* Er4Ir7Ge6 [Im-3m]: r2SCAN interband ε2 (0.5 eV) 23, interband ε2 (0.75 eV) 13, interband ε2 (1 eV) 7.9, interband ε2 (1.25 eV) 8.5, interband ε2 (1.5 eV) 11, interband ε2 (2 eV) 16
* TaNbMoFe [F-43m]: r2SCAN interband ε2 (0.5 eV) 58, interband ε2 (0.75 eV) 55, interband ε2 (1 eV) 57, interband ε2 (1.25 eV) 44, interband ε2 (1.5 eV) 40, interband ε2 (2 eV) 49
* La8RuGa2 [C2/m]: r2SCAN interband ε2 (3 eV) 15, interband ε2 (5 eV) 5.6
* Fe2PtCu [I4/mmm]: r2SCAN interband ε2 (0.5 eV) 53, interband ε2 (0.75 eV) 43, interband ε2 (1 eV) 34, interband ε2 (1.25 eV) 24, interband ε2 (1.5 eV) 22, interband ε2 (2 eV) 20
* ordered Hf1.5Zr0.5Ni [Fmm2]: r2SCAN interband ε2 (0.5 eV) 129, interband ε2 (0.75 eV) 94, interband ε2 (1 eV) 57, interband ε2 (1.25 eV) 44, interband ε2 (1.5 eV) 33, interband ε2 (2 eV) 22
* YAu2Si [Pnma]: r2SCAN interband ε2 (0.5 eV) 26, interband ε2 (0.75 eV) 21, interband ε2 (1 eV) 19, interband ε2 (1.25 eV) 23, interband ε2 (1.5 eV) 23, interband ε2 (2 eV) 21
* Nb6Mo5Ga [Immm]: r2SCAN interband ε2 (0.5 eV) 84, interband ε2 (0.75 eV) 76, interband ε2 (1 eV) 60, interband ε2 (1.25 eV) 47, interband ε2 (1.5 eV) 44, interband ε2 (2 eV) 32
* ordered Sr0.75Ca0.25Al2 [R3m]: r2SCAN interband ε2 (0.5 eV) 79, interband ε2 (0.75 eV) 39, interband ε2 (1 eV) 28, interband ε2 (1.25 eV) 17, interband ε2 (1.5 eV) 25, interband ε2 (2 eV) 15
* Pd2AgBi [P4/mmm]: r2SCAN interband ε2 (0.5 eV) 68, interband ε2 (0.75 eV) 40, interband ε2 (1 eV) 40, interband ε2 (1.25 eV) 33, interband ε2 (1.5 eV) 24, interband ε2 (2 eV) 23
* AgAu8Ge2 [C2/m]: r2SCAN interband ε2 (3 eV) 8.2, interband ε2 (5 eV) 5.4
* Ba3Ni7B2 [R-3m]: r2SCAN interband ε2 (0.5 eV) 69, interband ε2 (0.75 eV) 36, interband ε2 (1 eV) 25, interband ε2 (1.25 eV) 21, interband ε2 (1.5 eV) 23, interband ε2 (2 eV) 20
* antiperovskite Sm3AlC: r2SCAN interband ε2 (0.5 eV) 30, interband ε2 (0.75 eV) 29, interband ε2 (1 eV) 21, interband ε2 (1.25 eV) 16, interband ε2 (1.5 eV) 15, interband ε2 (2 eV) 20